Computed values

Calculations on BaGa6 [Cmcm] with PET-OMAD-S (machine-learned potential) yield a cell volume V (Z = 4) of 598.9 Å³.